Calculated properties

compound	space group	case	method	result
V7O12	R3c	-	r²SCAN+U	calculated least direct gap 0.30 eV
NaCd<sub>3</sub>O<sub>4</sub>	Cmmm, orthorhombic	(201) face	r2SCAN meta-GGA	surface energy 0.7 J/m²
KCuMnCl<sub>6</sub>	P312, trigonal	-	r2SCAN meta-GGA	largest spin moment on one atom 3.948 μB
Pm-3n W(100) on Fd-3m Lu2Ti2O7(100)	-	-	r²SCAN+rVV10	shortest distance across 1.89 Å; interface dipole 0.0687 eV